Computed values

Within r2SCAN, vanadyl arsenate (VO(AsO4)) (space group P21/c) is found to have a K0 of 46 GPa.
Within MACE-MPA-0 (machine-learned potential), Ca12SnSi3O4 (space group Im-3m) is found to have a K0 of 55 GPa.